DFT results

With r²SCAN, we obtain for tetragonal Sc-Pd-Pt compound Sc5Pd4Pt (space group P4/mmm, No. 123) a volume of the conventional unit cell (Z = 1) of 178.5 Å³ and a volume per atom of 17.85 Å³. With rSCAN, we obtain for cubic Sc-Au-Zn-Al compound ScAuZnAl (space group F-43m, No. 216) a cell volume of 270.3 Å³, a number of formula units Z of 4 and a volume per atom of 16.89 Å³. With rev-vdW-DF2, we obtain for Cs2AgVS4 (space group Fddd) a conventional cell volume of 1940 Å³, a number of atoms in the cell of 64 and a volume per atom of 30.32 Å³. With r²SCAN, we obtain for Mo2Ge2C (space group P63/mmc) a unit cell volume (10 atoms) of 147.1 Å³ and a volume per atom of 14.71 Å³. Calculations on NiSi (space group Immm) with PBEsol yield a volume of the unit cell (Z = 4) of 97.59 Å³. Calculations on orthorhombic indium aluminum gallium antimonide (InAlGa2Sb4) (space group Amm2, No. 38) with PBEsol yield a volume of the conventional unit cell of 482.6 Å³ and a number of atoms in the cell of 16. With r²SCAN, we obtain for Sr3Ag3In (space group C2/m) a unit cell volume of 848.4 Å³ and a number of formula units Z of 4. With GFN1-xTB (tight binding), we obtain for orthorhombic ordered In0.5Ga0.5N (space group Pmn21, No. 31) a unit cell volume of 119.2 Å³ and a number of atoms in the cell of 8. With PET-OMAD-S (machine-learned potential), we obtain for RbLi2PBr6 (space group R-3) a cell volume V (hexagonal axes, 30 atoms) of 917.4 Å³ and a volume per atom of 30.58 Å³. Calculations on hexagonal Rb-Au compound RbAu (space group P-6m2, No. 187) with HSE06 yield a cell volume V (Z = 1) of 90.07 Å³ and a volume per atom of 45.03 Å³. With r2SCAN+rVV10, we obtain for Hf2Se3S (space group P-3m1) a cell volume V of 295.0 Å³ and a number of formula units Z of 2. With EAM (force field), we obtain for tetragonal Pd (space group I4/mmm, No. 139) (remark: doubtful: it relaxed to a cell whose proportions differ from the given one's by over 8%) a cell volume V (2 atoms) of 29.41 Å³.